Simulation summary

Within r2SCAN meta-GGA, intermetallic Y2AgIn (P4/mmm) is found to have a volume of the conventional unit cell (4 atoms) of 101.7 Å³.
Ni18SiSb17 (Cm) was studied in r2SCAN meta-GGA, where its volume of the conventional unit cell (72 atoms) equals 1228 Å³.
Si5Ge3 (P-43m) was studied in GFN1-xTB (tight binding), where its volume of the conventional unit cell equals 182.7 Å³ and its number of formula units Z equals 1.
KAlSi2S6 (I4/mcm) was studied in r²SCAN+rVV10, where its volume of the conventional unit cell equals 1026 Å³, its number of formula units Z equals 4 and its volume per atom equals 25.65 Å³.
CaMg2S3 (calcium magnesium sulfide) (P-3m1) was studied in r2SCAN meta-GGA, where its volume of the conventional unit cell equals 115.9 Å³ and its number of formula units Z equals 1.
Within r²SCAN+rVV10, rhombohedral K2Sn2O3 (R-3m) is found to have a volume of the conventional unit cell (hexagonal axes, Z = 3) of 435.5 Å³ and a volume per atom of 20.74 Å³.
Lu2O2(SO4) (I-42m) was studied in r²SCAN+rVV10, where its volume of the conventional unit cell equals 214.6 Å³ and its number of atoms in the cell equals 18.
Within r2SCAN meta-GGA, CoVO4 (cobalt vanadium oxide) (C2/m) is found to have a volume of the conventional unit cell of 252.9 Å³, a number of atoms in the cell of 24 and a volume per atom of 10.54 Å³.
InAlN2 (P3m1) was studied in DFT-LDA, where its volume of the conventional unit cell equals 50.13 Å³ and its number of formula units Z equals 1.
intermetallic CaMg2Bi2 (P-3m1) was studied in HSE06+D3, where its volume of the conventional unit cell equals 140.8 Å³ and its number of formula units Z equals 1.
HgAs2 (mercury arsenide) (Fmmm) was studied in LAK, where its volume of the conventional unit cell (Z = 4) equals 367.4 Å³.
Hf4BP3 (Pm-3m) was studied in GGA-PBEsol, where its volume of the conventional unit cell equals 132.2 Å³ and its number of atoms in the cell equals 8.